{"compound": "LiNi6O6F", "space_group": "I4/mmm", "method": "HSE", "calculated energy band gap [eV]": 4.48}
{"compound": "La6FeGe2", "space_group": "P-62m", "method": "r²SCAN", "remark": "metallic, and in good metals electrons carry most of the heat", "K/G": 1.75, "longitudinal sound velocity [km s⁻¹]": 3.57, "transverse sound velocity [km s⁻¹]": 2.03, "mean sound speed [km s⁻¹]": 2.26, "T_Debye [K]": 219, "minimum lattice thermal conductivity [W/m·K]": 0.45}
{"compound": "Ta5Mn24", "space_group": "I-43m", "method": "r²SCAN", "Ta 5d PDOS at EF (states/eV/Ta atom)": 0.73, "Mn 3d PDOS at EF (states/eV/Mn atom)": 0.57}
{"compound": "Li6O(AsO4)Br", "space_group": "F-43m", "method": "r²SCAN", "nearest-neighbour As–O distance [Å]": 1.69, "nearest-neighbour Li–O distance [Å]": 1.95, "nearest-neighbour Li–Br distance [Å]": 2.98}